According to DFT-HSE06, monoclinic B3InNP3 (space group No. 6) (using the GaB3NP3 cell parameters) has a theoretical E_g of 0.00 eV.

At the r2SCAN+rVV10 level, amorphous Zr0.48Si0.26Hf0.17La0.09O1.955 (remark: a learned potential made the glass) shows a density of 5.499 g/cm^3, an E-modulus of 116.980 GPa, a mean number of nearest neighbours around a cation of 5.868, a mean bond length of 2.080 Å and a formation energy of -3.491 eV/atom.

According to DFT-r2SCAN, orthorhombic Cu3MnS2Se2 (space group No. 35) (absolute temperature 300 K) has a frequency below which phonons contribute 50% of κ_L in 100 nm grains of 44 cm⁻¹ and a frequency below which phonons contribute 90% of κ_L in 100 nm grains of 77 cm⁻¹.

At the r2SCAN+rVV10 level, monoclinic S3TeZr2 (space group No. 12) (absolute temperature 300 K) shows a median heat-carrier speed in the least thermally conductive direction of 1.3 km/s and a τ_median of heat carriers along the axis of smallest κ of 44 ps.

According to r2SCAN+rVV10, rhombohedral Ca3ScSe8Y3 (space group No. 166) has a cell volume per atom of 25.5 Å3/atom.

According to r2SCAN+rVV10, tetragonal BaBiCuSb (space group No. 129) has a R(450 nm) of 36 %, a R(550 nm) of 30 %, a R(633 nm) of 46 % and a R(650 nm) of 50 %.

At the DFT-r2SCAN level, Hf on Al's site in theta-Al2O3 (space group C2/m) shows a (+/0) defect level above the top of the valence band of 4.76 eV and a (0/-) defect level above the top of the valence band of 5.04 eV.

According to PET-OMat-S (machine-learned potential), tetragonal AlInSr6 (space group No. 139) has a c44 of 12.12 GPa, a Poisson's ratio ν_H in the Hill approximation of 0.270, a speed of sound (longitudinal, polycrystalline) of 2.943 km/s, a polycrystalline shear wave velocity of 1.653 km/s and a Debye temperature from elastic constants of 155.5 K.

At the DFT-r2SCAN level, tetragonal La2Pd2Sn (space group No. 127) shows a La 5d orbital occupancy per atom of 2.1, a band center ε_5d − E_F of occupied La states of -2.44 eV, a La 4f orbital occupancy per atom of 0.2, a band center ε_4f − E_F of occupied La states of -2.01 eV, a Pd 4d orbital occupancy per atom of 9.2 and a band center ε_4d − E_F of occupied Pd states of -3.34 eV.

According to DFT-r2SCAN, orthorhombic IrSiZr2 (space group No. 38) has an Ir–Si nearest-neighbor distance of 2.56 Å and a Zr–Ir nearest-neighbor distance of 2.75 Å.

At the DFT-r2SCAN level, HfRh6As4 (space group P-6m2) (remark: metallic, and in good metals electrons carry most of the heat) shows a bulk-to-shear modulus ratio of 3.84, a longitudinal acoustic velocity of 4.96 km/s, a shear sound velocity of 2.18 km/s, a Debye-averaged speed of sound of 2.46 km/s, a Debye temperature of 295 K and a glass limit of κ_lat of 0.84 W m⁻¹ K⁻¹.

According to r2SCAN with HSE06 band edges, a vacancy on the P sublattice in triclinic BaP10Si7 (space group No. 1) (1a (0.54, 0.17, 0.91)) has a 300 K emission peak width (FWHM) for capture of a VBM hole by the 0 charge state of 0.27 eV.

According to r2SCAN+rVV10, the 2D heterostructure PtTeS/MoxW1−xS2 (x = 0.75) has an interfacial binding energy (E_b) of 16.6 meV/Å^2, a van der Waals gap of 3.31 Å and an interfacial dipole shift of 0.119 eV.

At the DFT-r2SCAN level, cubic dipotassium sodium hexafluoroaluminate (space group No. 225) (absolute temperature 300 K) shows a frequency below which phonons contribute 50% of κ_L in 100 nm grains of 68 cm⁻¹ and a frequency below which phonons contribute 90% of κ_L in 100 nm grains of 263 cm⁻¹.

According to DFT-r2SCAN, tetragonal Ga2SnTi5 (space group No. 140) has a cell volume per atom of 17.5 Å3/atom.

At the DFT-HSE06 level, triclinic AgO8P3 (space group No. 2) shows a theoretical E_g of 4.47 eV.

According to HSE06+BSE, monoclinic AlB2N3 (space group No. 8) (at a pressure of 12 GPa) has an exciton binding energy (lowest direct state) of 0.349 eV, an energy of the first bright exciton of 4.174 eV and a refractive index at 589 nm including excitonic effects of 2.312.

At the DFT-r2SCAN level, monoclinic CLa4OS2 (space group No. 10) shows an interband ε_2 averaged over 800–2500 nm of 8.9.

According to DFT-r2SCAN, tetragonal LaPd4Pt2 (space group No. 139) has a rigidity modulus of 46.3 GPa, an E-modulus of 127 GPa, a Poisson ratio (ν) of 0.37, a density of 12.9 g/cm^3, a bulk modulus (K) of 163 GPa and a universal anisotropy index A^U of 1.0.

According to DFT-r2SCAN, tetragonal GaMg2P2Rh5 (space group No. 127) has a modulus of the gallium nuclear quadrupole coupling e²Qq/h of 1.59 MHz, a highest-frequency Ga NQR line of 0.796 MHz, a P-site V_zz of -3.10 ×10²¹ V/m² and an EFG asymmetry parameter η at the P site of 0.32.

At the strained cells' levels (r2SCAN, without spin-orbit coupling) level, skippenite (Bi2Se2Te) (space group No. 166) shows a deformation potential constant for holes of 3.8 eV.

According to r2SCAN+rVV10, monoclinic C9H13NO3 (space group No. 4) has a m_h at 2° to [001] of 9.7 mₑ and a hole effective mass along the b axis of 22 mₑ.

According to DFT-PBEsol, orthorhombic BiO10TaV2 (space group No. 38) has a minimum optical phonon frequency ω_min at the Γ point (imaginary modes negative) of -31.62 cm⁻¹.

According to DFT-r2SCAN, Te substituting for Bi in Cs2AuBi (space group Cmcm) (1 in 8) (remark: doubtful: the moment doesn't fit the electron count, so bands are partly filled on this k-mesh) has a net μ_spin per cell of 0.734 μ_B and a maximum site-projected spin moment of 0.075 μ_B.